Simulation summary

| Crystal | Symmetry | Method | Spectral extent of optical hyperbolicity [eV] | Mean imaginary part of the interband dielectric function from 800 to 2500 nm |
|---|---|---|---|---|
| Rh6IrPd | P4/mmm | r²SCAN | 0.00 | 98 |